Simulation summary

With DFT (PBEsol), we obtain for tetragonal intermetallic Ti2Pt3Ga (P4/mmm) a formation energy of -0.79 eV per atom. Calculations on orthorhombic rubidium ruthenate (Pnma) with DFT (r2SCAN) yield a formation energy of -1.48 eV per atom. Calculations on trigonal TaHf7N4 (tantalum hafnium nitride) (P3m1) with mBEEF (remark: doubtful: it includes the strain energy of another functional's geometry) yield a formation energy of -1.24 eV per atom. Calculations on monoclinic intermetallic CoPt3 (C2/m) with DFT (r2SCAN) yield a formation energy of -0.08 eV per atom.